Simulation summary

MgTiCuGa (Pmmm) / DFT-r2SCAN / unit cell volume 61.91 Å³ / number of atoms in the cell 4
TaWSe2Te2 (P3m1) / PBE+D3(BJ) / volume of the conventional unit cell (12 atoms) 269.9 Å³ / volume per atom 22.49 Å³
ThCr2Si2-type TlCo2Se2 / DFT-r2SCAN / cell volume V 208.8 Å³ / number of formula units Z 2
CsScTe2 (P63/mmc) / DFT-PBEsol / unit cell volume 275.9 Å³ / number of formula units Z 2
CaScBi (I4/mmm) / r2SCAN+rVV10 / volume of the conventional unit cell (Z = 4) 343.0 Å³
Au4PbSiP4 (Amm2) / DFT-PBEsol / unit cell volume 396.2 Å³ / number of formula units Z 2
FeCo4Mn (P6/mmm) / DFT-PBEsol / conventional cell volume 65.52 Å³ / number of atoms in the cell 6
Ca2MgInO (P4/mmm) / r2SCAN+D3(BJ) / volume of the conventional unit cell 102.0 Å³ / number of formula units Z 1 / volume per atom 20.40 Å³
CdMgTe2 (P3m1) / DFT-PBE / conventional cell volume 141.5 Å³ / number of formula units Z 1
TmAgTe2 (P-3m1) / r2SCAN+rVV10 / unit-cell volume 110.6 Å³ / number of formula units Z 1
Au3AsTe4 (I-42m) / DFT-HSE06 / cell volume 488.0 Å³ / number of atoms in the cell 16 / volume per atom 30.50 Å³
LaSc2Co9 (R-3m) / DFT-r2SCAN / unit cell volume (hexagonal axes) 506.5 Å³ / number of atoms in the cell 36
Ga4P3As (P-43m) / PBEsol+D3 / conventional cell volume (8 atoms) 166.9 Å³ / volume per atom 20.86 Å³
Nb5Ir7 (Pmm2) / PET-OMat-S (machine-learned potential) / unit cell volume 191.1 Å³ / number of formula units Z 1 / volume per atom 15.92 Å³
W5Nb (P4/mmm) / DFT-r2SCAN / cell volume 97.49 Å³ / number of atoms in the cell 6 / volume per atom 16.25 Å³
Sn4S3Se3Te2 (P3m1) / r2SCAN+rVV10 / cell volume (12 atoms) 316.2 Å³